Simulation summary

r2SCAN meta-GGA gives cubic PdPtAl2 (Fm-3m, No. 225) a theoretical band gap Eg of 0.00 eV.

HSE06 hybrid DFT predicts that triclinic VSbO2F6 (P-1, No. 2) has a theoretical band gap Eg of 4.79 eV.

HSE06 hybrid DFT gives NaAg(NO3)2 (C2/c) a theoretical band gap Eg of 4.01 eV.

r2SCAN+U gives monoclinic Ag3Co2Cl8 (C2/m, No. 12) a theoretical band gap Eg of 0.00 eV.